cubic RhLiCu<sub>4</sub> [F-43m] by HSE => lowest optical phonon at the zone centre (negative if imaginary) 23.44 cm⁻¹
rhombohedral LiRuF<sub>6</sub> [R-3] by r²SCAN => lowest optical phonon at the zone centre (negative if imaginary) 102.9 cm⁻¹
monoclinic LaCN<sub>2</sub>Br [P2<sub>1</sub>/m], at the lattice parameters of LaCN<sub>2</sub>Cl by r²SCAN => lowest optical phonon at the zone centre (negative if imaginary) 81.47 cm⁻¹, mean electronic relative permittivity 4.858, long-wavelength refractive index (mean over directions) 2.204
Cd3STe2 [Imm2], -1% biaxial strain in the (001) plane by Stillinger-Weber (force field) => lowest optical phonon at the zone centre (negative if imaginary) 68.27 cm⁻¹